Simulation summary

Within r²SCAN+rVV10 and r²SCAN, MoWTe3Se (P3m1) is found to have a strongest infrared line of 241 cm-1, a strongest infrared line's intensity of 150 km/mol, a total infrared intensity of 382 km/mol and a highest polar longitudinal frequency of 296 cm-1. Within r²SCAN+rVV10, hexagonal Ru(0001) covered by L21 Co2FeAl(111) is found to have a work of separation of 4.49 J/m², a shortest distance across of 2.32 Å and a contact potential of -1.01 eV. Ir2MgCa2 (C2/c) was studied in r²SCAN, where its quadrupole coupling size (Mg) equals 12.5 MHz and its highest NQR line (Mg) equals 3.63 MHz. AgGeSb2 (Pm) was studied in r²SCAN+rVV10, where its density equals 6.87 g/cm³, its energy above competing phases equals 58 meV/atom, its cohesive energy equals 3.15 eV/atom and its states at Fermi level equals 0.13 per eV per atom. Within r²SCAN, VCuO3F (P-1) (temperature: 300 K) is found to have a median speed (heat carriers along the worst direction) of 1.7 km/s and a median lifetime (heat carriers along the worst direction) of 4.5 ps. Within r²SCAN, HfGe2/Si(110) is found to have an interface energy of 0.61 J/m². BaInBi (P3m1) was studied in r²SCAN+rVV10, where its gap slope with pressure equals -39.6 meV/GPa, its computed gap slope with log volume equals 1.24 eV, its computed least direct gap slope with log volume equals 0.53 eV and its hydrostatic bulk modulus equals 31.2 GPa. Within r²SCAN, La2NCl (R-3m) is found to have a mean Bader basin volume (La) of 23.1 Å³, a mean Bader basin volume (N) of 15.4 Å³ and a mean Bader basin volume (Cl) of 26.5 Å³. C8H10Mn3N8O10 (P2_1/c) was studied in r²SCAN+rVV10, where its elastic constant (C46) equals 6.3 GPa. Within r²SCAN+rVV10 with HSE06 band edges, Cl on the O site (Cl_{O}) in C20H14O2 (P-1) (Δμ from equilibrium with the host's decomposition products) (remark: further charges may be stable) is found to have a formation energy with Fermi level at valence band top (charge +1) of -0.42 eV, a formation energy with Fermi level at valence band top (charge 0) of 0.88 eV and a formation energy with Fermi level at valence band top (charge -1) of 5.01 eV. Within r²SCAN, AuCuPdMn (I-4m2) is found to have a bulk modulus of 151 GPa. Ga2Ni3Y (P6/mmm) was studied in r²SCAN, where its permittivity at 633 nm (ε1) equals -4.7 and its permittivity at 633 nm (ε2) equals 9.2. Within r²SCAN+rVV10, amorphous La0.61Nb0.39O1.89 (remark: a learned potential made the glass) is found to have a harmonic heat capacity (100 K) of 0.181 J/(g K), a harmonic heat capacity (150 K) of 0.258 J/(g K), a harmonic heat capacity (200 K) of 0.313 J/(g K), a harmonic heat capacity (250 K) of 0.352 J/(g K), a harmonic heat capacity (300 K) of 0.380 J/(g K) and a harmonic heat capacity (400 K) of 0.414 J/(g K). Within r²SCAN, a neutral vacant Ga site (Va_{Ga}) in Ga2MnF6 (C2/c) is found to have a change of the net moment by a vacancy of 1 μB. Within r²SCAN, the (100) surface of Ti3PbO7 (P2_1/m) is found to have a surface ionization energy of 5.88 eV. Within r²SCAN, PdSrBa2 (Immm) is found to have a density of 3.98 g/cm³, an energy above competing phases of -11 meV/atom, a cohesive energy of 2.86 eV/atom and a states at Fermi level of 0.53 per eV per atom.